{"formula": "Ta₅Ni₂₁Pt₅Te₁₀", "sg": "I4", "xc": "r²SCAN", "unit cell volume (82 atoms) [Å³]": 1406}
{"formula": "Heusler Co₂ZnGe", "xc": "r²SCAN", "unit cell volume (Z = 4) [Å³]": 184.3, "volume per atom [Å³]": 11.52}
{"formula": "NbNF₂", "sg": "P3̄m1", "xc": "r2SCAN+rVV10", "volume of the unit cell [Å³]": 92.88, "number of formula units Z": 2}
{"formula": "Zn₄Te₃S", "sg": "P4̄3m", "xc": "GGA-PBE", "unit cell volume [Å³]": 213.7, "number of formula units Z": 1, "volume per atom [Å³]": 26.72}